Calculated properties

According to r2SCAN+rVV10, Tb5Te4 [#87] has a unit cell volume (18 atoms) of 548.5 Å³ and a volume per atom of 30.47 Å³.